Compound & Symmetry & Method & Result \\
\hline
Cr3Ga & Pm-3n & r2SCAN & unit-cell volume 114.7 Å³; number of formula units Z 2; volume per atom 14.34 Å³ \\
SSe3Sn2 & R-3m & HSE06+D3 & unit-cell volume (hexagonal axes) 950.8 Å³; number of formula units Z 6 \\
Ba2TiSnO6 & Fm-3m & BLYP & unit-cell volume 576.8 Å³; number of formula units Z 4 \\
ordered Rb0.2K0.8F & C2/m & SevenNet-l3i5 (machine-learned potential) & unit-cell volume 411.9 Å³; number of atoms in the cell 20; volume per atom 20.59 Å³ \\